DFT results

Calculations on RbBaF₆ [Pm3̄] with DFT-HSE06 yield a theoretical smallest valence-to-conduction band separation at the same k-point of 4.41 eV.
With DFT-HSE06, we obtain for KBSe₄ [C2/c] a theoretical smallest valence-to-conduction band separation at the same k-point of 2.20 eV and a theoretical band gap with SOC of 2.12 eV.
Calculations on LaAcS4 [Cm] with r2SCAN+rVV10 yield a theoretical smallest valence-to-conduction band separation at the same k-point of 2.85 eV and a theoretical band gap with SOC of 2.31 eV.
With DFT-HSE06, we obtain for CsYBeF₆ [P2₁/m] a theoretical smallest valence-to-conduction band separation at the same k-point of 9.84 eV and a theoretical band gap with SOC of 9.82 eV.
Calculations on Li₂CdUSe₄ [P2/m] with DFT-HSE06 yield a theoretical smallest valence-to-conduction band separation at the same k-point of 2.17 eV.
With DFT-HSE06, we obtain for KIn2WF8 [C2/m] a theoretical smallest valence-to-conduction band separation at the same k-point of 1.09 eV.
With DFT-HSE06, we obtain for Sr₂GeP₂ [P2₁/c] a theoretical smallest valence-to-conduction band separation at the same k-point of 1.29 eV and a theoretical band gap with SOC of 1.02 eV.
With DFT-HSE06, we obtain for Ag₃UI₂Br₆ [C2/m] a theoretical smallest valence-to-conduction band separation at the same k-point of 1.52 eV.